According to evGW0 from r2SCAN, 4H-SiC (P63mc) has a smallest direct gap from eigenvalue self-consistent GW0 of 4.80 eV. Experimentally, SiC (cubic, F-43m) has a smallest direct gap of 6.0 eV (300 K). At the r2SCAN with HSE06 band edges level, interstitial Ba in Ba2NH (R-3m) shows a number of unpaired electrons in the +2 charge state of 0.00, a number of unpaired electrons in the +1 charge state of 1 and a number of unpaired electrons in the 0 charge state of 2.